## Ga2Ag2Ba (I4/mmm, no. 139)
r²SCAN results
partial DOS of Ba 5d states at EF per eV and Ba atom: 0.58
partial DOS of Ag 4d states at EF per eV and Ag atom: 0.061
partial DOS of Ga 4s states at EF per eV and Ga atom: 0.053
partial DOS of Ga 4p states at EF per eV and Ga atom: 0.62